Computed values

When RuZnTeO<sub>6</sub> (P4<sub>2</sub>nm) is calculated with DFT (r2SCAN), the rms displacement at 298 K (Zn, c) is 0.060 Å, the rms displacement at 298 K (Zn, perpendicular to c) is 0.075 Å, the rms displacement at 298 K (Ru, c) is 0.046 Å, the rms displacement at 298 K (Ru, perpendicular to c) is 0.051 Å, the rms displacement at 298 K (Te, c) is 0.047 Å and the rms displacement at 298 K (Te, perpendicular to c) is 0.051 Å.
We ran DFT (r2SCAN) on GaCu<sub>6</sub>Sc<sub>12</sub> (Im-3) and found that its interband ε2 (0.5 eV) is 55, its interband ε2 (0.75 eV) is 63, its interband ε2 (1 eV) is 44, its interband ε2 (1.25 eV) is 33, its interband ε2 (1.5 eV) is 26 and its interband ε2 (2 eV) is 17.
We ran DFT (PBEsol) on Cl substituting for O (site 1 of 3) in La4Ni3O8 (Fmmm) (1 in 16) (remark: doubtful: the cells may be in different spin or electronic states, so their differences needn't come from the stated change) and found that its net spin moment of the cell is 1.864 μB.
When C<sub>4</sub>H<sub>9</sub>N<sub>7</sub> (P2<sub>1</sub>/m) is calculated with r2SCAN+rVV10, the energy above hull is 237 meV/atom, the cohesive energy is 4.28 eV/atom and the density is 1.48 g/cm³.
We ran r2SCAN+rVV10 with HSE06 band edges on a Sn(101) contact to PbTi<sub>3</sub>O<sub>7</sub>(001) (remark: this method failed a lab check: a barrier's change between two metals on one substrate) and found that its electron barrier is 0.776 eV and its hole barrier is 2.51 eV.
When TaGaBaO<sub>5</sub> (C2/c) is calculated with DFT (r2SCAN) (remark: elastically unstable), the density is 6.72 g/cm³.
We ran DFT (r2SCAN) on IrRh<sub>2</sub>Co<sub>2</sub>Ca<sub>2</sub>B<sub>4</sub> (Fmmm) and found that its states at Fermi level with spin-orbit coupling is 0.41 per eV per atom and its cohesive energy with spin-orbit coupling is 5.54 eV/atom.
When C5H8N2O5 (P-1) is calculated with r2SCAN+rVV10, the shear modulus is 10.4 GPa, the Young's modulus is 27.0 GPa, the Poisson ratio is 0.30, the density is 1.75 g/cm³, the hydrostatic bulk modulus is 18.1 GPa and the universal anisotropy index is 5.2.
When SnNiHf<sub>2</sub> (P2<sub>1</sub>/m) is calculated with DFT (r2SCAN), the states at the Fermi level is 0.61 per eV per atom.
We ran r2SCAN+rVV10 on the (11-1) In<sub>2</sub>Bi<sub>5</sub>O<sub>12</sub> surface (C2/m) and found that its work function is 5.07 eV.
We ran DFT (r2SCAN) on BaScZn4 (P6/mmm) and found that its reflectance (450 nm) is 46 %, its reflectance (550 nm) is 46 %, its reflectance (633 nm) is 48 % and its reflectance (650 nm) is 51 %.
We ran HSE06+SOC on holes in Zn3GaRhO6 (R3m) (remark: The holes are so heavy that they may hop rather than move in bands, which the calculation assumes) and found that its Seebeck coefficient at 300 K (doping 1e+18 per cm³) is 736 μV/K, its Seebeck coefficient at 300 K (doping 1e+19 per cm³) is 538 μV/K, its Seebeck coefficient at 300 K (doping 1e+20 per cm³) is 338 μV/K and its Seebeck coefficient at 300 K (doping 1e+21 per cm³) is 124 μV/K.
When Ni<sub>4</sub>MgSc (F-43m) is calculated with DFT (r2SCAN) (remark: metallic, and in good metals electrons carry most of the heat), the electronic thermal conductivity by Wiedemann Franz at 300 K is 60 W/(m K), the bulk over shear modulus is 2.04, the longitudinal sound speed is 6.19 km/s, the transverse sound speed is 3.37 km/s, the mean sound speed is 3.76 km/s, the Debye temperature is 476 K and the minimum lattice thermal conductivity is 1.3 W/(m K).
When SnAgNa<sub>2</sub>Cl<sub>8</sub> (P-1) is calculated with r2SCAN+rVV10, the distance to the next valence band of its spin is 0.32 eV.
We ran HSE06+SOC on Mg0.375Zn0.625O/Mg0.25Zn0.75O on GaN(0001) and found that its electron barrier from the first layer into the second is -0.186 eV, its calculated first layer's gap is 3.332 eV and its calculated second layer's gap is 3.022 eV.
When S<sub>N</sub> in WN<sub>2</sub> (Fd-3m) (in equilibrium with the phases into which the crystal would decompose) is calculated with r2SCAN with HSE06 band edges (remark: further charges may be stable), the formation energy with Fermi level in mid gap is 0.16 eV.
We ran r2SCAN+U on TaTiO<sub>4</sub> (P2<sub>1</sub>/c) and found that its volume is 12.7 Å³ per atom.
When Zn<sub>2</sub>Ca<sub>2</sub>Ba (P2<sub>1</sub>/m) is calculated with DFT (r2SCAN), the energy of formation is -0.13 eV per atom.
When Ir<sub>2</sub>RhNiCo<sub>4</sub> (P4/mmm) is calculated with DFT (r2SCAN), the width of hyperbolic range is 0.00 eV and the mean interband ε2 from 800 to 2500 nm is 56.
We ran DFT (r2SCAN) on Ba2AcRhO6 (C2/m) and found that its mean Bader charge (Ba) is 1.58 e, its mean Bader charge (Rh) is 1.86 e, its mean Bader charge (Ac) is 2.19 e and its mean Bader charge (O) is -1.20 e.
We ran DFT (r2SCAN) on Sc2Zr3Fe2 (C2/m) (at 600 K) (remark: metallic, and in good metals electrons carry most of the heat; the lattice part leaves out scattering by electrons, so may be too high) and found that its lattice thermal conductivity is 2.9 W/(m K), its isotopically pure lattice thermal conductivity is 2.9 W/(m K), its lattice thermal conductivity in 100 nm grains is 2.4 W/(m K), its lattice thermal diffusivity is 1.4 mm²/s, its isochoric heat capacity is 2.06 MJ/(m³ K) and its heat capacity weighted anharmonic linewidth percent of frequency is 1.8.
When NbMn<sub>2</sub>CoO<sub>6</sub> (P1) is calculated with hybrid DFT (HSE06), the largest spin moment on one atom is 4.122 μB.
We ran DFT (r2SCAN) on Pt<sub>3</sub>Rh<sub>2</sub>Mn (C2/c) and found that its states at the Fermi level per eV per atom of its element (Mn 3d) is 0.28, its states at the Fermi level per eV per atom of its element (Rh 4d) is 1.46 and its states at the Fermi level per eV per atom of its element (Pt 5d) is 0.89.
We ran r2SCAN+rVV10 on BiNa<sub>2</sub>AsTe<sub>4</sub> (P2/m) and found that its electrons per atom (filled shells, As 4p) is 2.9, its band centre from the valence band top (filled shells, As 4p) is -3.64 eV, its electrons per atom (filled shells, Te 5s) is 1.8, its band centre from the valence band top (filled shells, Te 5s) is -10.35 eV, its electrons per atom (filled shells, Te 5p) is 4.6 and its band centre from the valence band top (filled shells, Te 5p) is -1.82 eV.